B2 C2 Ti3 in R-3m, no. 166 by PBEsol => electrical resistivity of a square nanowire 8 nm wide at 300 K 38.9 μΩ cm